Calculated properties

r2SCAN predicts that Fe₆NiPt₅ [Immm] has a Fermi-level DOS projected onto Fe 3d orbitals (per eV per Fe atom) of 0.76, a Fermi-level DOS projected onto Ni 3d orbitals (per eV per Ni atom) of 0.38 and a Fermi-level DOS projected onto Pt 5d orbitals (per eV per Pt atom) of 0.23.

r2SCAN+rVV10 gives Cr₂USe₆ [C2/m] a Cr 3d orbital occupancy per atom of 4.8, a Cr 3d-band center vs. EF (occupied states) of -1.78 eV, a U 6d orbital occupancy per atom of 2.8, a U 5f orbital occupancy per atom of 2.8, a U 5f-band center vs. EF (occupied states) of -1.05 eV and a Se 4p orbital occupancy per atom of 4.3.

PBEsol gives α-PbO₂ (-0.5% strain applied along the [100] axis) a lowest zone-center optical phonon frequency (negative if imaginary) of 78.02 1/cm.

PBEsol gives antifluorite Mg₂C (-2.25% (001) biaxial strain, out-of-plane dimension fixed) a CBM effective mass of 0.26 mₑ.

r2SCAN+rVV10 gives Ba₂Pd₄Bi₃As [P4̄m2] a plasma frequency of 3.90 eV, a root-mean-square Fermi velocity of 5.05 ×10⁵ m/s, a resistivity–mean free path product (ρλ) of 18.6 ×10⁻¹⁶ Ω m², a plasma frequency along the direction where it is lowest of 1.38 eV, a plasma frequency along the direction where it is highest of 4.67 eV and a ρ × λ (best axis) of 13.2 ×10⁻¹⁶ Ω m².

r2SCAN predicts that Ba₂RhAuGa [P4/nmm] has an interband imaginary permittivity ε″ at 3 eV of 4.9 and an interband imaginary permittivity ε″ at 5 eV of 5.7.

HSE06 gives CdHe₂HfF₆ [Fm3̄m] a lowest zone-center optical phonon frequency (negative if imaginary) of 49.41 1/cm.

r2SCAN and r2SCAN+rVV10 gives Ca₃Bi₂ [P3̄m1] a highest polar longitudinal optical phonon frequency of 196 1/cm.

PBEsol+DMFT at 600 K with a fixed double counting gives MgHfVN₃ [C2/m] (double counting: fixed, bands: pbesol, kelvin: 600) a share of the density of states projected onto magnetic ions at the poorer gap edge in dynamical mean-field theory (0 if there is no gap or a wide band sets it) of 0.00 %.

MVS predicts that KNaNbCl2Br4 [C2/m] (2 + 2 superlattice) has a computed band gap Eg of 0.0 eV.

LDA+SOC predicts that InGa₅P₆ [R3] has a computed band gap Eg of 1.1 eV.

r2SCAN gives Sr₂Pd₂₁As₆ [Fm3̄m] a ratio of absorption cross-section to particle volume for a small sphere suspended in water at wavelengths of 400 to 700 nm of 20 μm²/μm³ and a ratio of absorption cross-section to particle volume for a small sphere suspended in water at wavelengths of 700 to 1350 nm of 4.6 μm²/μm³.

r2SCAN+U gives Ba₂FeInO₅ [Imma] an elastic constant C44 of 46.5 GPa, an elastic constant C55 of 49.3 GPa and an elastic constant C66 of 50.1 GPa.

r2SCAN gives Cu substituting for Ge in L12 Ni3Ge [Pm-3m] (1 in 8) an electronic density of states near the Fermi level (within about 0.4 eV) of 0.686 states/eV per atom, a degree of spin polarisation around EF of -33.19 %, a total magnetic moment per cell of 4.281 μ_B and a maximum atom-resolved spin moment of 0.233 μ_B.

HSE06 predicts that ordered AlAs₀.₂Sb₀.₈ [R3m] (shear strain of +1.5% between the [0001] and [112̄0] directions) has a computed band gap Eg of 1.1 eV.

PBE0 predicts that the O–Y complex (Oᵢ–Y_Al) in corundum (Al₂O₃) (remark: Y_Al–O_i(-2) is lower with its parts further apart) has an Eb (Y_Al× + Oᵢ′′ → (Y_Al–Oᵢ)′′, energy cost of separating the pair) of 0.87 eV.

r2SCAN with HSE06 band edges predicts that a Hg antisite on the Cd site in HgCd₂O₃ [R3̄m] (atomic chemical potentials pinned by the products of host decomposition) has a formation energy (charge 0, Fermi level at VBM) of 0.56 eV.

r2SCAN + spin-orbit coupling predicts that mobile electrons in orthorhombic Al₂Mo₃O₁₂ (remark: The electrons are so heavy that they may hop rather than move in bands, which the calculation assumes) has a Seebeck coefficient α for a doping density of 1e+18/cm³ at 900 K of -847 μV/K, a Seebeck coefficient α for a doping density of 1e+19/cm³ at 900 K of -649 μV/K, a Seebeck coefficient α for a doping density of 1e+20/cm³ at 900 K of -450 μV/K and a Seebeck coefficient α for a doping density of 1e+21/cm³ at 900 K of -252 μV/K.

r2SCAN predicts that the F–Sr complex (Fᵢ–Sr_Hf) in monoclinic HfO₂ [P2₁/c] (remark: Sr_Hf–F_i can rearrange into a lower defect; F_i can rearrange into a lower defect) has an Eb (Sr_Hf′′ + Fᵢ′ → (Sr_Hf–Fᵢ)′′′, energy cost of separating the pair) of 0.39 eV.

r2SCAN gives Zr₅Ni₄P₄ [I4/m] a plasma frequency of 2.76 eV, a root-mean-square Fermi velocity of 2.55 ×10⁵ m/s, a resistivity–mean free path product (ρλ) of 17.9 ×10⁻¹⁶ Ω m², a plasma frequency along the direction where it is lowest of 2.38 eV, a plasma frequency along the direction where it is highest of 3.41 eV and a ρ × λ (best axis) of 12.5 ×10⁻¹⁶ Ω m².

HISS predicts that a neutral Pd vacancy in PdZn3 [C2/m] (32-atom cell) has an electronic density of states near the Fermi level (within about 0.4 eV) of 0.236 states/eV per atom.

r2SCAN predicts that Ca₂HfO₄ [Pbca] has a frequency of the strongest IR mode of 260 1/cm, an intensity of the strongest IR band of 1072 km/mol, a total infrared intensity of 6376 km/mol and a highest polar longitudinal optical phonon frequency of 681 1/cm.

HSE06 predicts that ZnSi₃ON₄ [C2/m] has a computed direct gap Eg^dir of 4.75 eV.

r2SCAN predicts that Si₂As₂H₇ [P1̄] has a V/N of 16 Å³ per atom.